Simulation summary

Calculations on LaIrSi3 [I4mm] with PW91 yield a volume of the conventional unit cell (Z = 2) of 183.4 Å³ and a volume per atom of 18.34 Å³.
Calculations on Cu2As [P4/nmm, No. 129] with DFT (r2SCAN) yield a volume of the conventional unit cell of 83.86 Å³ and a number of atoms in the cell of 6.
Calculations on BiSbF [P21/m, No. 11] with r2SCAN+rVV10 yield a volume of the conventional unit cell (12 atoms) of 310.7 Å³ and a volume per atom of 25.89 Å³.
With DFT (PBEsol), we obtain for K2TlBiCl6 [Fm-3m, No. 225] a unit cell volume (40 atoms) of 1422 Å³.
Calculations on Zn3CdS4 [P-43m] with PET-OMAD-S (machine-learned potential) yield a volume of the unit cell of 164.1 Å³ and a number of formula units Z of 1.
Calculations on CdHg4S3Te2 [R3m] with hybrid DFT (HSE06) yield a conventional cell volume (hexagonal axes) of 885.7 Å³ and a number of formula units Z of 3.
Calculations on RbAgNpCl6 [P-31c, No. 163] with r2SCAN+rVV10 yield a cell volume (18 atoms) of 586.4 Å³.
Calculations on SrMgPd2Zn [I-4m2, No. 119] with hybrid DFT (HSE06) yield a unit cell volume (Z = 2) of 212.1 Å³.
Calculations on In [I4/mmm] with PW91 yield a cell volume (2 atoms) of 54.92 Å³.
With DFT (r2SCAN), we obtain for Zr4Fe3RuCo16 [P-43m, No. 215] a cell volume of 306.6 Å³, a number of atoms in the cell of 24 and a volume per atom of 12.77 Å³.
With DFT (r2SCAN), we obtain for Ca2SF2 [P-3m1, No. 164] a unit cell volume of 86.30 Å³ and a number of formula units Z of 1.
Calculations on ordered AlAs0.5Sb0.5 [R-3m, No. 166] with SOGGA11 yield a unit cell volume (hexagonal axes, 12 atoms) of 253.8 Å³.
Calculations on WTi2O6 [P-31m] with SCAN yield a volume of the unit cell (Z = 1) of 94.07 Å³.
Calculations on NaScSe2 [P-3m1, No. 164] with DFT (PBEsol) yield a conventional cell volume (Z = 1) of 90.78 Å³.
Calculations on BaSrMo2O6 [P4/mmm, No. 123] with DFT (PBE) yield a volume of the conventional unit cell (10 atoms) of 133.0 Å³.
Calculations on B1 aluminum nitride with DFT (r2SCAN) yield a conventional cell volume (8 atoms) of 65.62 Å³.
With r2SCAN+rVV10, we obtain for Tl2CN2 [C2/m] a unit-cell volume of 209.4 Å³, a number of formula units Z of 2 and a volume per atom of 20.94 Å³.
Calculations on Tb3FeGaS7 [P63, No. 173] with DFT (r2SCAN) yield a volume of the unit cell (24 atoms) of 494.9 Å³ and a volume per atom of 20.62 Å³.
Calculations on MnSn2TaO8 [Immm, No. 71] with r2SCAN+rVV10 yield a unit cell volume of 556.6 Å³, a number of formula units Z of 4 and a volume per atom of 11.60 Å³.
Calculations on ZrPt2Se3Te3 [P3m1, No. 156] with HSE06+D3(BJ) yield a volume of the conventional unit cell (9 atoms) of 201.3 Å³ and a volume per atom of 22.37 Å³.
Calculations on Ag3Zn3Sn2 [Pmm2] with DFT (r2SCAN) yield a unit cell volume (Z = 1) of 149.7 Å³.
With MACE-MPA-0 (machine-learned potential), we obtain for cubic perovskite silver niobate a conventional cell volume of 65.53 Å³ and a number of atoms in the cell of 5.
With DFT (PBEsol), we obtain for LuCuOS [R-3m, No. 166] a unit cell volume (hexagonal axes, 24 atoms) of 345.0 Å³ and a volume per atom of 14.38 Å³.
With DFT (r2SCAN), we obtain for Cd3ZnSe2Te2 [P3m1, No. 156] a unit-cell volume of 242.7 Å³, a number of atoms in the cell of 8 and a volume per atom of 30.34 Å³.